{"formula": "Cs₃AsS₄", "sg": "#62", "case": "Cl_S center, Wyckoff position 4c at (0.21, 0.25, 0.75), growth conditions giving the defect its lowest formation energy", "xc": "r²SCAN+rVV10 with HSE06 band edges", "E_form (EF at midgap) [eV]": 1.05}